Task: estimate the r²SCAN result for tetragonal Ta2S in P4/nmm.
Answer: calculated electronic band gap 0.00 eV

Q: What does HSE give for orthorhombic Ba2SnTe3 in Pnma?
A: The calculated E_g (direct) is 1.56 eV and the calculated E_g^SOC is 0.94 eV.

Task: estimate the GGA-PBEsol result for tetragonal Ta3Ti3N4 in P4mm (on the lattice of Ta3W3N4).
Answer: phonon-limited basal-plane resistivity at room temperature 26.18 micro-ohm cm, phonon-limited resistivity along the c axis at room temperature 220.9 micro-ohm cm, total EPC strength λ 0.508 and 300 K electron mean free path 3.447 nm

Q: What does r²SCAN give for orthorhombic Ho3Pd2Ga9 in Immm?
A: The volume-normalised absorption cross-section of a small spherical particle in water over 400–700 nm is 11 μm²/μm³ and the volume-normalised absorption cross-section of a small spherical particle in water over 700–1350 nm is 3.5 μm²/μm³.